Computed values

r2SCAN+rVV10 predicts that Cd4TeSeS2 in I-42m, tetragonal has a net magnetic moment of 0.00 μB/formula unit.
AM05 gives MnFeAuAl3 in I4/mmm (remark: another spin order may be lower) a net magnetic moment of 2.05 μB/formula unit.